Computed values

Ca₂Ni₄SiP₃ in P4mm
functional: r²SCAN
formation energy per atom: -0.87 eV/atom

manganese germanium diarsenide (MnGeAs₂) in I4̄2d
functional: optB86b-vdW
formation energy per atom: 0.05 eV/atom